1. tetragonal ZnGa$_{2}$SiAs$_{4}$ (I$\bar{4}$2m, No. 121): HSE06 cell volume (16 atoms) 356.6 Å³
2. CuGeO3 (R3c): SevenNet-l3i5 (machine-learned potential) unit cell volume (hexagonal axes) 296.3 Å³, number of formula units Z 6, volume per atom 9.875 Å³
3. cubic ScInSn (F$\bar{4}$3m, No. 216): PET-MAD-S 1.6 (machine-learned potential) cell volume 315.8 Å³, number of atoms in the cell 12
4. Cd30SnSe21S11 (Cm): r2SCAN+rVV10 conventional cell volume (126 atoms) 3428 Å³
5. hexagonal Mg$_{4}$PtZnGe$_{2}$ (P$\bar{6}$m2, No. 187): r2SCAN+SOC unit-cell volume 146.6 Å³, number of atoms in the cell 8
6. chalcopyrite zinc germanium arsenide (I$\bar{4}$2d, No. 122): rVV10 unit cell volume 383.4 Å³, number of formula units Z 4, volume per atom 23.96 Å³
7. monoclinic InGaSeTe (Cm, No. 8): PBE+D3(BJ) unit cell volume 471.1 Å³, number of formula units Z 4
8. orthorhombic W$_{2}$MoSi$_{6}$ (C222, No. 21): PET-OMAD-S (machine-learned potential) conventional cell volume (18 atoms) 239.1 Å³
9. tetragonal AgTl$_{3}$P$_{2}$Se$_{2}$ (P$\bar{4}$m2, No. 115): LDA unit cell volume (Z = 1) 216.4 Å³
10. cubic Zr$_{3}$Cu (Pm$\bar{3}$m, No. 221): PET-OMat-S (machine-learned potential) conventional cell volume 80.35 Å³, number of atoms in the cell 4
11. SiC (P-6m2): PBE volume of the conventional unit cell (4 atoms) 44.53 Å³
12. trigonal ordered W$_{0.5}$Mo$_{0.5}$SSe (P3m1, No. 156): r2SCAN+D3(BJ) volume of the conventional unit cell (6 atoms) 114.7 Å³, volume per atom 19.12 Å³
13. trigonal CdHg$_{5}$Te$_{6}$ (P31m, No. 157): r2SCAN0 unit-cell volume 414.4 Å³, number of formula units Z 1
14. La2SbO5 (P-1): r2SCAN+rVV10 unit cell volume 497.6 Å³, number of formula units Z 4, volume per atom 15.55 Å³
15. cubic MgHfPdIn (F$\bar{4}$3m, No. 216): HSE06 unit cell volume 306.2 Å³, number of formula units Z 4
16. cubic Fe$_{8}$Co$_{4}$SnGe$_{3}$ (P$\bar{4}$3m, No. 215): HISS (remark: doubtful) cell volume V 211.0 Å³, number of formula units Z 1